{"formula": "Rb₃As₂Cl₉", "sg": "P-3m1", "xc": "r2SCAN+rVV10", "occupied Cl 3p band centre relative to the VBM [eV]": -2.64}
{"formula": "CuAcAsH", "sg": "P3m1", "xc": "r2SCAN", "occupied As 4s band centre relative to the VBM [eV]": -10.78, "As 4p PDOS per atom integrated over occupied states": 3.9, "occupied As 4p band centre relative to the VBM [eV]": -2.74, "H 1s PDOS per atom integrated over occupied states": 1.1, "occupied H 1s band centre relative to the VBM [eV]": -4.76}
{"formula": "Bi₂Eu₂KRb", "sg": "P4mm", "xc": "r2SCAN+rVV10", "occupied Eu 4f band centre relative to the VBM [eV]": -0.09, "Bi 6s PDOS per atom integrated over occupied states": 1.6, "occupied Bi 6s band centre relative to the VBM [eV]": -10.19, "Bi 6p PDOS per atom integrated over occupied states": 4.1, "occupied Bi 6p band centre relative to the VBM [eV]": -1.60}
{"formula": "LiIn2TiCl6", "sg": "P-1", "xc": "r2SCAN+U", "occupied Cl 3p band centre relative to the VBM [eV]": -3.16}
{"formula": "GaAgI₃Br", "sg": "P1", "xc": "r2SCAN+rVV10", "occupied I 5p band centre relative to the VBM [eV]": -1.72, "Br 4p PDOS per atom integrated over occupied states": 5.4, "occupied Br 4p band centre relative to the VBM [eV]": -2.34}
{"formula": "CdYbK₂As₂", "sg": "P-4m2", "xc": "r2SCAN+rVV10", "occupied Cd 4d band centre relative to the VBM [eV]": -9.53, "As 4s PDOS per atom integrated over occupied states": 1.6, "occupied As 4s band centre relative to the VBM [eV]": -10.87, "As 4p PDOS per atom integrated over occupied states": 4.3, "occupied As 4p band centre relative to the VBM [eV]": -2.56}
{"formula": "AlScLa₂S₆", "sg": "P2₁/c", "xc": "r2SCAN", "occupied S 3p band centre relative to the VBM [eV]": -2.08}
{"formula": "Ag₂TeSeS₂", "sg": "Cc", "xc": "r2SCAN", "occupied Se 4p band centre relative to the VBM [eV]": -2.62, "S 3p PDOS per atom integrated over occupied states": 4.7, "occupied S 3p band centre relative to the VBM [eV]": -3.13}
{"formula": "ThKRbBr₆", "sg": "P-31c", "xc": "r2SCAN+rVV10", "occupied Th 5f band centre relative to the VBM [eV]": -0.63, "Br 4p PDOS per atom integrated over occupied states": 5.5, "occupied Br 4p band centre relative to the VBM [eV]": -0.89}
{"formula": "MoTl₂KCl₆", "sg": "R-3m", "xc": "r2SCAN+U+rVV10", "occupied Mo 4d band centre relative to the VBM [eV]": -2.52, "Cl 3p PDOS per atom integrated over occupied states": 5.5, "occupied Cl 3p band centre relative to the VBM [eV]": -2.18}
{"formula": "Ce₃NaRb₃S₈", "sg": "R-3m", "xc": "r2SCAN+rVV10", "occupied S 3p band centre relative to the VBM [eV]": -1.34}
{"formula": "UCs₂IBr₅", "sg": "I4mm", "xc": "r2SCAN+U", "occupied I 5p band centre relative to the VBM [eV]": -1.20, "Br 4p PDOS per atom integrated over occupied states": 5.4, "occupied Br 4p band centre relative to the VBM [eV]": -1.98}
{"formula": "Cs2SnSe2S", "sg": "C2/m", "xc": "r2SCAN+rVV10", "occupied Se 4p band centre relative to the VBM [eV]": -0.81, "S 3p PDOS per atom integrated over occupied states": 4.8, "occupied S 3p band centre relative to the VBM [eV]": -2.03}
{"formula": "Ba₂GeS₄", "sg": "Pnma", "xc": "r2SCAN+rVV10", "occupied S 3p band centre relative to the VBM [eV]": -1.72}
{"formula": "Ag₂BaSiS₄", "sg": "I222", "xc": "r2SCAN", "occupied S 3p band centre relative to the VBM [eV]": -3.66}
{"formula": "Mn₂CuTlCl₆", "sg": "C2/c", "xc": "r2SCAN+U+rVV10", "occupied Mn 3d band centre relative to the VBM [eV]": -4.26, "Cl 3p PDOS per atom integrated over occupied states": 5.6, "occupied Cl 3p band centre relative to the VBM [eV]": -3.91}